Within HSE06 with spin–orbit coupling, holes in the valence band of BiAl2S4 in #126 is found to have a S (300 K, doping 1e+18 cm⁻³) of 604 μV K⁻¹, a S (300 K, doping 1e+19 cm⁻³) of 406 μV K⁻¹, a S (300 K, doping 1e+20 cm⁻³) of 219 μV K⁻¹ and a S (300 K, doping 1e+21 cm⁻³) of 77 μV K⁻¹.

Within r2SCAN with spin–orbit coupling, p-type carriers in monoclinic Sr<sub>2</sub>CaTeO<sub>6</sub> in P2<sub>1</sub>/c (remark: The holes are so heavy that they may hop rather than move in bands, which the calculation assumes) is found to have a S (300 K, doping 1e+18 cm⁻³) of 805 μV K⁻¹, a S (300 K, doping 1e+19 cm⁻³) of 607 μV K⁻¹, a S (300 K, doping 1e+20 cm⁻³) of 409 μV K⁻¹ and a S (300 K, doping 1e+21 cm⁻³) of 212 μV K⁻¹.

Within HSE06 with spin–orbit coupling, conduction-band electrons in monoclinic Ca<sub>3</sub>AsP in P2<sub>1</sub>/c is found to have a S (300 K, doping 1e+21 cm⁻³) of -57 μV K⁻¹.

Conduction-band electrons in rhombohedral MgSc<sub>2</sub>HfO<sub>6</sub> in R3 was studied in HSE06 with spin–orbit coupling, where its S (300 K, doping 1e+18 cm⁻³) equals -780 μV K⁻¹, its S (300 K, doping 1e+19 cm⁻³) equals -582 μV K⁻¹, its S (300 K, doping 1e+20 cm⁻³) equals -385 μV K⁻¹ and its S (300 K, doping 1e+21 cm⁻³) equals -199 μV K⁻¹.

P-type carriers in trigonal K<sub>3</sub>ErV<sub>2</sub>O<sub>8</sub> was studied in r2SCAN with spin–orbit coupling, where its S (300 K, doping 1e+18 cm⁻³) equals 762 μV K⁻¹, its S (300 K, doping 1e+19 cm⁻³) equals 564 μV K⁻¹, its S (300 K, doping 1e+20 cm⁻³) equals 366 μV K⁻¹ and its S (300 K, doping 1e+21 cm⁻³) equals 173 μV K⁻¹.

Electrons in Bi2Ge2S5 in P-3m1 was studied in HSE06 with spin–orbit coupling, where its S (300 K, doping 1e+18 cm⁻³) equals -373 μV K⁻¹, its S (300 K, doping 1e+19 cm⁻³) equals -191 μV K⁻¹ and its S (300 K, doping 1e+20 cm⁻³) equals -79 μV K⁻¹.